At the r²SCAN+rVV10 level, D03 Fe3Ge shows a cell volume (Z = 4) of 188.3 Å³ and a volume per atom of 11.77 Å³. According to r²SCAN, intermetallic V3FeCo4 (space group Amm2, no. 38) has a volume of the unit cell (16 atoms) of 186.4 Å³. At the r²SCAN level, lanthanum protactinium boride (LaPaB8) (space group P42/mnm, no. 136) shows a volume of the conventional unit cell (40 atoms) of 424.8 Å³ and a volume per atom of 10.62 Å³. According to GGA-PBEsol, intermetallic Rh4CoAl5 (space group P4/mmm, no. 123) has a unit cell volume (Z = 1) of 127.7 Å³. According to Stillinger-Weber (force field), Cd4Zn4Te3S5 (space group Cm, no. 8) has a conventional cell volume of 814.6 Å³ and a number of formula units Z of 2. At the r²SCAN level, intermetallic YCuZnAl (space group F-43m, no. 216) shows a conventional cell volume of 274.7 Å³ and a number of atoms in the cell of 16. According to PET-MAD-S 1.6 (machine-learned potential), intermetallic V5In (space group Cmmm, no. 65) has a cell volume V of 174.7 Å³ and a number of atoms in the cell of 12. According to r²SCAN, Na2InSbI6 (space group R3, no. 146) has a unit-cell volume (hexagonal axes, Z = 3) of 1238 Å³. According to r²SCAN+SOC, barium zinc germanide (BaZnGe3) (space group I4mm, no. 107) has a cell volume V of 225.6 Å³ and a number of formula units Z of 2. At the PET-OMAD-S (machine-learned potential) level, ZrSi2 (space group Cmcm) shows a unit cell volume (12 atoms) of 195.6 Å³. According to GGA-PBEsol, Sr2Ag2Bi2Se3S3 (space group Pm, no. 6) has a cell volume of 302.7 Å³, a number of formula units Z of 1 and a volume per atom of 25.22 Å³. According to GGA-PBEsol, lead cadmium selenide (PbCd2Se3) (space group P3m1, no. 156) has a cell volume V of 375.3 Å³ and a number of formula units Z of 2. According to GGA-PBEsol, V2Fe (space group P-3m1) has a cell volume (Z = 2) of 70.21 Å³ and a volume per atom of 11.70 Å³. At the MACE-MPA-0 (machine-learned potential) level, hafnium zirconium vanadium sulfide (HfZr2VS8) (space group C222, no. 21) shows a unit cell volume (Z = 2) of 550.5 Å³. At the GGA-PBEsol level, Au3Mg4 (space group Fmmm) shows a unit-cell volume of 510.9 Å³, a number of formula units Z of 4 and a volume per atom of 18.24 Å³. According to GGA-PBEsol, CsCl-type silver bromide (space group Pm-3m, no. 221) has a volume of the conventional unit cell of 42.57 Å³ and a number of formula units Z of 1. At the HSE level, cadmium silicon phosphide (space group I-42d, no. 122) shows a unit cell volume (16 atoms) of 340.0 Å³. At the r²SCAN level, Fe3NiAs4 (space group P21/m) shows a unit-cell volume of 221.4 Å³ and a number of atoms in the cell of 16. According to SevenNet-l3i5 (machine-learned potential), Ba2AuO2Br (space group R-3m, no. 166) has a cell volume V (hexagonal axes, Z = 3) of 503.4 Å³. According to GGA-PBE, CaCoCO2 (space group P4/mmm) has a volume of the conventional unit cell (5 atoms) of 55.63 Å³. According to GGA-PBEsol, Mg3La2YZn6In3 (space group F222, no. 22) has a unit cell volume of 1286 Å³, a number of formula units Z of 4 and a volume per atom of 21.43 Å³. At the LDA level, ordered BaS0.5Se0.5 (space group P4/mmm, no. 123) shows a volume of the conventional unit cell of 131.0 Å³, a number of atoms in the cell of 4 and a volume per atom of 32.74 Å³. According to r²SCAN, Ba2Cu3VS6 (space group C2/c) has a cell volume V (Z = 4) of 1055 Å³. According to r²SCAN, Hf2AuAl (space group I4/mmm) has a cell volume (Z = 2) of 149.0 Å³.